First-principles data

r2SCAN + SOC predicts that conduction electrons in Ga<sub>2</sub>SnSe<sub>4</sub> [Cccm] has a highest power factor over relaxation time (300 K) of 15 ×10¹⁰ W/(m K² s), a highest power factor over relaxation time (600 K) of 33 ×10¹⁰ W/(m K² s) and a highest power factor over relaxation time (900 K) of 46 ×10¹⁰ W/(m K² s).
r2SCAN gives V6O [P-31m] (on the lattice of Fe6O) a mean distance to the nearest neighbour of 1.947 Å and a mean distance from the V site to its first shell of neighbours of 1.947 Å.
r2SCAN+U gives CsK<sub>2</sub>TiF<sub>6</sub> [P2<sub>1</sub>/c] a quadrupole coupling size (K) of 2.52 MHz, a highest NQR line (K) of 1.45 MHz, a field gradient Vzz (Ti) of 8.29 ×10²¹ V/m², a field gradient's asymmetry (Ti) of 0.24, a quadrupole coupling size (Ti) of 49.5 MHz and a highest NQR line (Ti) of 10.6 MHz.
r2SCAN gives Ca<sub>2</sub>CuIn<sub>3</sub> [Pmm2] a unscreened plasma energy of free electrons of 5.02 eV, a least unscreened plasma energy over polarisations of 3.34 eV, a lowest plasmon of 11.33 eV, a plasmonic quality −ε1/ε2 at 633 nm of 0.45, a sunlight absorbed by an opaque piece of 36 % and a daylight through a 10 nm film of 29 %.
r2SCAN gives TlBaMg<sub>3</sub>V<sub>3</sub>O<sub>12</sub> [C2/c] a formation energy of -2.74 eV per atom.
r2SCAN gives NbW<sub>6</sub>Mo [Cmmm] a plasma frequency of 7.07 eV, a rms Fermi velocity of 9.08 ×10⁵ m/s, a resistivity times mean free path of 9.51 ×10⁻¹⁶ Ω m², a lowest plasma frequency of 7.06 eV, a highest plasma frequency of 7.08 eV and a resistivity times mean free path along best axis of 9.20 ×10⁻¹⁶ Ω m².
HSE06 gives K substituting for Rb (8-fold site) in Rb3MgH5 [I4/mcm] (1 in 12) a substitution energy of -0.02 eV.
r2SCAN gives YMgGa<sub>3</sub> [Cmcm] an electrons per atom (filled shells, Y 4d) of 2.0, a band centre from the Fermi level (filled shells, Y 4d) of -2.14 eV, an electrons per atom (filled shells, Ga 4s) of 1.1, a band centre from the Fermi level (filled shells, Ga 4s) of -6.91 eV, an electrons per atom (filled shells, Ga 4p) of 2.6 and a band centre from the Fermi level (filled shells, Ga 4p) of -2.78 eV.
r2SCAN predicts that Sc3Pd4 [R-3] has a reflectance (450 nm) of 41 %, a reflectance (550 nm) of 42 %, a reflectance (633 nm) of 45 % and a reflectance (650 nm) of 47 %.
r2SCAN gives O replacing F next to Y replacing Ca (O<sub>F</sub>–Y<sub>Ca</sub>) in cubic calcium difluoride (remark: the host may rearrange around O_F–Y_Ca(-2); the host may rearrange around Y_Ca(-1)) a binding energy (positive if they attract) (O_F(-1) + Y_Ca(-1) → O_F–Y_Ca(-2)) of 0.00 eV.
r2SCAN predicts that WMo [P4/nmm] has an electrons per atom (filled shells, W 5d) of 4.9, a band centre from the Fermi level (filled shells, W 5d) of -3.14 eV, an electrons per atom (filled shells, Mo 4d) of 5.2 and a band centre from the Fermi level (filled shells, Mo 4d) of -3.08 eV.
r2SCAN predicts that Y<sub>4</sub>InSnC<sub>2</sub> [P-6m2] has an electrons per atom (filled shells, Y 4d) of 1.8, an electrons per atom (filled shells, In 5s) of 1.3, a band centre from the Fermi level (filled shells, In 5s) of -4.73 eV, an electrons per atom (filled shells, In 5p) of 2.2, a band centre from the Fermi level (filled shells, In 5p) of -1.28 eV and an electrons per atom (filled shells, Sn 5s) of 1.5.
r2SCAN predicts that CuSbSe [Pnma] has a calculated band gap of 0.00 eV.
r2SCAN predicts that La2ScSn [P4/mmm] has a states at Fermi level with spin-orbit coupling of 1.21 per eV per atom.
PBEsol predicts that CdPt<sub>2</sub>Al [P4/mmm] (remark: without LO-TO splitting) has a highest zone-center phonon of 348 cm⁻¹.
r2SCAN gives Sr2AuZn [P21/m] a plasma frequency of 3.74 eV, a rms Fermi velocity of 5.27 ×10⁵ m/s, a resistivity times mean free path of 20.7 ×10⁻¹⁶ Ω m², a lowest plasma frequency of 2.78 eV, a highest plasma frequency of 4.66 eV and a resistivity times mean free path along best axis of 14.7 ×10⁻¹⁶ Ω m².